Calculated properties

PBEsol+DMFT gives Cd$_2$Ni$_3$Pt$_3$ (space group Pmmm, No. 47) a γ of 77.512 mJ/(mol K²). PBEsol+DMFT gives Co$_2$Rh$_7$ (10$\bar{1}$0) (space group P$\bar{3}$1m, No. 162) (7.9 Å thin film) (remark: not the ground state) a γ of 92.79 mJ/(mol K²). PBEsol+DMFT gives CoIr$_2$Sc$_3$ (10$\bar{1}$0) (space group P$\bar{3}$m1, No. 164) (7.7 Å thin film) a γ of 14.730 mJ/(mol K²). PBEsol+DMFT predicts that Cu$_2$Ni$_2$Co (space group Imm2, No. 44) has a γ of 94.50 mJ/(mol K²). PBEsol+DMFT predicts that Ir$_3$Mo (space group I4/mmm, No. 139) has a γ of 8.372 mJ/(mol K²). PBEsol+DMFT predicts that TiSc$_2$S$_4$ (space group Cmmm, No. 65) has a γ of 17.213 mJ/(mol K²). PBEsol+DMFT predicts that Ga$_5$NiLa$_3$ (space group P$\bar{6}$2m, No. 189) has a γ of 11.853 mJ/(mol K²). PBEsol+DMFT gives Ni3Cu2Co2 (space group C2/m) a γ of 115.85 mJ/(mol K²). PBEsol+DMFT gives Ir$_3$Co$_3$Cr$_2$ (space group Fmmm, No. 69) (uniaxially strained by +1.5% along [100]) a γ of 45.480 mJ/(mol K²). PBEsol+DMFT gives PdPtTe$_3$S (space group Cm, No. 8) a γ of 7.374 mJ/(mol K²). PBEsol+DMFT predicts that β-MoB (space group Cmcm) (+1.2% biaxial strain in the (100) plane) has a γ of 2.394 mJ/(mol K²). As measured, unstrained MoB (phase not stated) has a Sommerfeld coefficient of 2.32 mJ/(mol K²). PBEsol+DMFT gives SnNb$_2$ (space group Fmmm, No. 69) a γ of 3.855 mJ/(mol K²).